compound	symmetry	theory	result
Al2BeSiN4	I-42m	r2SCAN meta-GGA	average on-site force constant of Be 169 N/m; average on-site force constant of Al 390 N/m; average on-site force constant of Si 549 N/m; average on-site force constant of N 380 N/m
Al2ZnSe3S	P1	r2SCAN meta-GGA	average on-site force constant of Zn 96 N/m; average on-site force constant of Al 182 N/m; average on-site force constant of Se 141 N/m; average on-site force constant of S 149 N/m
In2Sr	P6_3/mmc	r2SCAN meta-GGA	average on-site force constant of Sr 64 N/m; average on-site force constant of In 75 N/m
CoMn(PO4)2	P21/m	r²SCAN+U	average on-site force constant of Co 256 N/m; average on-site force constant of Mn 305 N/m; average on-site force constant of P 939 N/m; average on-site force constant of O 341 N/m
Sr2BaO3	P-3m1	r2SCAN meta-GGA	average on-site force constant of Ba 99 N/m; average on-site force constant of Sr 111 N/m; average on-site force constant of O 76 N/m
NH8F5	I4_1/a	r²SCAN+rVV10	average on-site force constant of N 1083 N/m; average on-site force constant of H 243 N/m; average on-site force constant of F 219 N/m
BaSi2As2	P42mc	r²SCAN+rVV10	average on-site force constant of Ba 57 N/m; average on-site force constant of Si 186 N/m; average on-site force constant of As 138 N/m
Sn3Se2S2	C2/m	r²SCAN+rVV10	average on-site force constant of Sn 105 N/m; average on-site force constant of Se 101 N/m; average on-site force constant of S 104 N/m
Nb2CrO6	C2/c	r²SCAN+U	average on-site force constant of Cr 237 N/m; average on-site force constant of Nb 484 N/m; average on-site force constant of O 221 N/m
Sc6BiO12	R-3	r2SCAN meta-GGA	average on-site force constant of Bi 406 N/m; average on-site force constant of Sc 175 N/m; average on-site force constant of O 173 N/m
MnCa3N3	Cmcm	r2SCAN meta-GGA	average on-site force constant of Ca 120 N/m; average on-site force constant of Mn 442 N/m; average on-site force constant of N 188 N/m
double perovskite ZrMgLa2O6	-	r2SCAN meta-GGA	average on-site force constant of La 185 N/m; average on-site force constant of Mg 159 N/m; average on-site force constant of Zr 384 N/m; average on-site force constant of O 159 N/m
CdCl2-type NiCl2	-	r²SCAN+U+rVV10	average on-site force constant of Ni 128 N/m; average on-site force constant of Cl 97 N/m
2H-AlCuO2	P6_3/mmc	r2SCAN meta-GGA	average on-site force constant of Cu 173 N/m; average on-site force constant of Al 333 N/m; average on-site force constant of O 294 N/m
CoAs2O4	P4_2/m	r²SCAN+U	average on-site force constant of Co 198 N/m; average on-site force constant of As 353 N/m; average on-site force constant of O 212 N/m
Co8Mn3Si5	Pm-3m	r2SCAN meta-GGA	average on-site force constant of Mn 231 N/m; average on-site force constant of Co 204 N/m; average on-site force constant of Si 173 N/m
AuCN	P6mm	r²SCAN+rVV10	average on-site force constant of Au 217 N/m; average on-site force constant of C 765 N/m; average on-site force constant of N 736 N/m
Lu2CAt2	P-3m1	r²SCAN+rVV10	average on-site force constant of Lu 132 N/m; average on-site force constant of C 102 N/m; average on-site force constant of At 83 N/m
ScAuGe	P63mc	r2SCAN meta-GGA	average on-site force constant of Sc 99 N/m; average on-site force constant of Au 107 N/m; average on-site force constant of Ge 137 N/m
Gd3CCl3	I4_132	r2SCAN meta-GGA	average on-site force constant of Gd 140 N/m; average on-site force constant of C 95 N/m; average on-site force constant of Cl 73 N/m
Pb8ZnB6O18	R-3	r2SCAN meta-GGA	average on-site force constant of Pb 122 N/m; average on-site force constant of Zn 113 N/m; average on-site force constant of B 583 N/m; average on-site force constant of O 279 N/m
Ta3HfC4	Pm-3m	r2SCAN meta-GGA	average on-site force constant of Hf 336 N/m; average on-site force constant of Ta 216 N/m; average on-site force constant of C 252 N/m
Cu3PO4	P-3m1	r2SCAN meta-GGA	average on-site force constant of Cu 91 N/m; average on-site force constant of P 932 N/m; average on-site force constant of O 311 N/m
GeAsSe	C2/m	r²SCAN+rVV10	average on-site force constant of Ge 193 N/m; average on-site force constant of As 141 N/m; average on-site force constant of Se 122 N/m
Sr2P2Se6	P2_1/c	r²SCAN+rVV10	average on-site force constant of Sr 59 N/m; average on-site force constant of P 307 N/m; average on-site force constant of Se 118 N/m
Si	Ia-3	r2SCAN meta-GGA	average on-site force constant of Si 193 N/m
C4H4CdN10	Pbcn	r²SCAN+rVV10	average on-site force constant of Cd 116 N/m; average on-site force constant of C 848 N/m; average on-site force constant of N 637 N/m; average on-site force constant of H 262 N/m
GaAlN2	P3m1	r2SCAN meta-GGA	average on-site force constant of Ga 318 N/m; average on-site force constant of Al 335 N/m; average on-site force constant of N 327 N/m
Al2TeSe2	I4_1md	r²SCAN+rVV10	average on-site force constant of Al 162 N/m; average on-site force constant of Te 98 N/m; average on-site force constant of Se 146 N/m
rhombohedral DyOF	-	r2SCAN meta-GGA	average on-site force constant of Dy 246 N/m; average on-site force constant of O 195 N/m; average on-site force constant of F 102 N/m
ErMoO4Cl	C2/m	r2SCAN meta-GGA	average on-site force constant of Er 189 N/m; average on-site force constant of Mo 972 N/m; average on-site force constant of O 265 N/m; average on-site force constant of Cl 72 N/m
matlockite-type BaClF	-	r2SCAN meta-GGA	average on-site force constant of Ba 96 N/m; average on-site force constant of Cl 42 N/m; average on-site force constant of F 61 N/m